Computed values

| Formula | Symmetry | Method | Result |
|---|---|---|---|
| orthorhombic SbNO2F6 | Cmmm | PET-OMat-S+D3(BJ) (machine-learned potential) | volume of the unit cell 286.2 Å³; number of atoms in the cell 20 |
| La2BiTe | Cmme | PET-MAD-S 1.6 (machine-learned potential) | volume of the unit cell 1135 Å³; number of atoms in the cell 32 |
| Mn2Fe3 | C2/m | PBEsol | volume of the unit cell (Z = 2) 102.4 Å³; volume per atom 10.24 Å³ |
| monoclinic Na2CrBr4 | C2/m | r²SCAN+U+rVV10 | volume of the unit cell 386.8 Å³; number of formula units Z 2 |
| tetragonal ThCrP | P4/nmm | r2SCAN | volume of the unit cell (6 atoms) 120.1 Å³ |
| orthorhombic CaGa2Br4 | Cmmm | r²SCAN+D3 | volume of the unit cell (14 atoms) 487.5 Å³ |
| orthorhombic Lu2Zn2Al4SiGe | Amm2 | PET-OMat-S (machine-learned potential) | volume of the unit cell 362.8 Å³; number of atoms in the cell 20 |
| TaAl | P21/m | r2SCAN | volume of the unit cell (Z = 2) 66.25 Å³ |
| tetragonal MgNbCo4Ga2 | P4/mmm | MACE-MPA-0 (machine-learned potential) | volume of the unit cell (Z = 1) 103.3 Å³ |
| tetragonal Ba2ZrHfO6 | P4/mmm | MACE-MPA-0 (machine-learned potential) | volume of the unit cell 151.5 Å³; number of atoms in the cell 10 |
| Ag3VTe4 | P-43m | TM | volume of the unit cell 244.3 Å³; number of formula units Z 1 |
| monoclinic SrCaSe4 | C2 | PBEsol | volume of the unit cell 316.5 Å³; number of formula units Z 2 |
| monoclinic C22I14 | C2/m | r²SCAN+rVV10 | volume of the unit cell (72 atoms) 1714 Å³; volume per atom 23.80 Å³ |
| orthorhombic SnSiGe2O8 | Immm | PBEsol | volume of the unit cell 233.5 Å³; number of atoms in the cell 24 |
| orthorhombic K5TcO4Cl2 | Amm2 | r2SCAN | volume of the unit cell (Z = 2) 547.4 Å³ |
| trigonal SrLaPt2Zn2 | P-3m1 | BLYP | volume of the unit cell 147.9 Å³; number of formula units Z 1 |
| monoclinic Sn3GeTe4 | P2/c | r2SCAN | volume of the unit cell 501.3 Å³; number of formula units Z 2 |
| MoO2Cl2 | Fmm2 | PBE | volume of the unit cell (Z = 4) 488.2 Å³ |
| tetragonal Nb2Cr2CN | P4mm | PET-OMat-S (machine-learned potential) | volume of the unit cell 69.47 Å³; number of formula units Z 1; volume per atom 11.58 Å³ |
| monoclinic ScBAl2N4 | Pm | PET-OMat-S (machine-learned potential) | volume of the unit cell 81.44 Å³; number of atoms in the cell 8 |
| CaAg2F8 | C2/c | r2SCAN | volume of the unit cell 706.6 Å³; number of formula units Z 4 |
| hexagonal MnS (manganese sulfide) | P6_3/mmc | r2SCAN | volume of the unit cell (Z = 2) 68.08 Å³; volume per atom 17.02 Å³ |
| monoclinic NaCr2Cl6 | C2/m | r²SCAN+U | volume of the unit cell 417.4 Å³; number of atoms in the cell 18; volume per atom 23.19 Å³ |
| MnP-type zirconium monotelluride | - | PET-OMat-S (machine-learned potential) | volume of the unit cell 197.2 Å³; number of atoms in the cell 8 |